First-principles data

WC-type MoN | PBE | unit-cell volume (2 atoms) 20.39 Å³
KAgCdSeS [P1̄, No. 2] | PET-MAD-S 1.6 (machine-learned potential) | unit-cell volume 279.0 Å³ | number of atoms in the cell 10
HgZn₂S₂Se [Cm, No. 8] | HSE06 | unit-cell volume 274.6 Å³ | number of formula units Z 2
Al₂TeSe [P6₃mc, No. 186] | r²SCAN+D3(BJ) | unit-cell volume 224.1 Å³ | number of formula units Z 2 | volume per atom 28.02 Å³
Mg2Zn7InSbTeO16 [C2221] | HSE06 | unit-cell volume (Z = 4) 1276 Å³ | volume per atom 11.39 Å³
CsCl-type FeAl | BLYP | unit-cell volume 24.38 Å³ | number of atoms in the cell 2
MgHgC₄N₄S₄ [I4̄, No. 82] | PBEsol (remark: doubtful: two programs disagree under PBEsol) | unit-cell volume 587.2 Å³ | number of formula units Z 2 | volume per atom 20.97 Å³
KZrAsO₅ [C2/c, No. 15] | PBEsol | unit-cell volume 464.8 Å³ | number of formula units Z 4 | volume per atom 14.52 Å³
Ti₄FeRh [P4/mmm, No. 123] | PBEsol | unit-cell volume 85.35 Å³ | number of formula units Z 1 | volume per atom 14.23 Å³
Sr₂SI₂ [P3̄m1, No. 164] | LDA | unit-cell volume 172.0 Å³ | number of formula units Z 1 | volume per atom 34.41 Å³
HgIn₂GeAs₄ [I4̄, No. 82] | r2SCAN | unit-cell volume (Z = 2) 431.4 Å³ | volume per atom 26.96 Å³
GeF4 [I-43m] | rev-vdW-DF2 (remark: doubtful: two programs disagree under rev-vdW-DF2) | unit-cell volume (10 atoms) 157.5 Å³
BaCaZr₂O₆ [P4/mmm, No. 123] | SevenNet-l3i5 (machine-learned potential) | unit-cell volume 149.1 Å³ | number of atoms in the cell 10
BaMg₂RhH₈ [Pmmm, No. 47] | PBEsol | unit-cell volume (12 atoms) 132.7 Å³
TlY₂Cl₇ [Cm, No. 8] | HSE06 | unit-cell volume 606.6 Å³ | number of formula units Z 2
CaTiRhAgBi₃ [P4/nmm, No. 129] | r2SCAN | unit-cell volume (Z = 2) 352.2 Å³ | volume per atom 25.16 Å³
cubic CsGeCl₃ [Pm3̄m, No. 221] | MS2 | unit-cell volume 145.9 Å³ | number of atoms in the cell 5
Sc₄MgZn [P4/mmm, No. 123] | r2SCAN | unit-cell volume 134.7 Å³ | number of formula units Z 1
SnSi3CGe3 [R3m] | MACE-MPA-0 (machine-learned potential) | unit-cell volume (hexagonal axes, 24 atoms) 488.9 Å³
Ca₂Al₂SiGeO₈F₂ [C2, No. 5] | r2SCAN | unit-cell volume 354.6 Å³ | number of atoms in the cell 32
Cu₂In₃ [C2/m, No. 12] | r2SCAN | unit-cell volume (10 atoms) 194.1 Å³ | volume per atom 19.41 Å³
Zr3S [P6322] | LDA | unit-cell volume 165.5 Å³ | number of formula units Z 2 | volume per atom 20.68 Å³
Ta3NbTi2C6 [P3m1] | LDA | unit-cell volume 126.2 Å³ | number of formula units Z 1 | volume per atom 10.52 Å³
BN [F4̄3m, No. 216] | PET-MAD-S 1.6 (machine-learned potential) | unit-cell volume (8 atoms) 46.84 Å³
WSO₂ [P4/mmm, No. 123] | r2SCAN | unit-cell volume 68.16 Å³ | number of atoms in the cell 4
KNa2BN2 [I4/mmm] | RPBE | unit-cell volume 199.3 Å³ | number of formula units Z 2
FeAg [R3̄m, No. 166] | MACE-MPA-0 (machine-learned potential) | unit-cell volume (hexagonal axes, 6 atoms) 90.69 Å³ | volume per atom 15.12 Å³
WGeSi [I4mm, No. 107] | PET-OMat-S (machine-learned potential) | unit-cell volume (Z = 2) 87.20 Å³ | volume per atom 14.53 Å³
D022 VPt₃ [I4/mmm, No. 139] | HSE06 | unit-cell volume 118.9 Å³ | number of formula units Z 2 | volume per atom 14.86 Å³
CaRhF₆ [R3̄, No. 148] | HSE06 (remark: doubtful: it relaxed to a cell whose proportions differ from the given one's by over 8%) | unit-cell volume (hexagonal axes) 392.0 Å³ | number of formula units Z 3
AlVO₄ [F4̄3m, No. 216] | PBEsol | unit-cell volume (Z = 4) 505.1 Å³ | volume per atom 21.05 Å³
V₃N₂ [P31m, No. 157] | r2SCAN | unit-cell volume 145.8 Å³ | number of atoms in the cell 15